DFT results

- orthorhombic Zn2Ca (#74): r²SCAN+D4 cell volume V (Z = 4) 244.7 Å³